Calculated properties

formula	method	remark	vibrational contribution to the entropy at 300 K [k_B per atom]	phonon zero-point energy [meV/atom]
a-Ga₃₀As₂₁Se₄₉ (at.%)	r2SCAN+rVV10	a learned potential made the glass	4.55	28.6
amorphous Ta67Bi17Si16 oxide	r2SCAN+rVV10	a learned potential made the glass	2.48	73.7
Zr₆₇Y₃₃ amorphous alloy (at.%)	r2SCAN	a learned potential made the glass; some cells are partly ordered	5.04	22.1
a-GeO₂–SiO₂ (58 mol% GeO₂, 42 mol% SiO₂)	r2SCAN+rVV10	a learned potential made the glass	2.07	89.9
amorphous Si50Li25Sr25 oxide	r2SCAN+rVV10	a learned potential made the glass	2.09	86.8
amorphous Ge37As23Se40	r2SCAN+rVV10	a learned potential made the glass	4.64	28.1
amorphous Zr57Ta27Al16 oxide	r2SCAN+rVV10	a learned potential made the glass	2.21	72.4
a-SiO₂–B₂O₃–Al₂O₃–BaO (72 mol% SiO₂, 17.7 mol% B₂O₃, 4.3 mol% Al₂O₃, 6.1 mol% BaO)	r2SCAN+rVV10	a learned potential made the glass	1.78	108
a-In₅Ge₂₃Te₇₂ (at.%)	r2SCAN+rVV10	a learned potential made the glass	5.80	19.4
a-Ta₂O₅–ZrO₂–La₂O₃–TeO₂ (8.9 mol% Ta₂O₅, 16.8 mol% ZrO₂, 2.8 mol% La₂O₃, 71.5 mol% TeO₂)	r2SCAN+rVV10	a learned potential made the glass	2.77	63.9
amorphous Ge55Ta45 oxide	r2SCAN+rVV10	a learned potential made the glass	2.35	76.0
a-GeO₂–Al₂O₃ (91.3 mol% GeO₂, 8.7 mol% Al₂O₃)	r2SCAN+rVV10	a learned potential made the glass	2.26	80.4
a-As₃₅Sb₁₂Te₅₃ (at.%)	r2SCAN+rVV10	a learned potential made the glass	5.65	20.3
amorphous Ta64Al19Hf17 oxide	r2SCAN+rVV10	a learned potential made the glass	2.31	74.4
amorphous Zr55Al27Ni18	r2SCAN	a learned potential made the glass	4.03	32.5
a-Zr₅₈Pd₈N₃₄ (at.%)	r2SCAN	a learned potential made the glass; some cells are partly ordered	3.19	48.4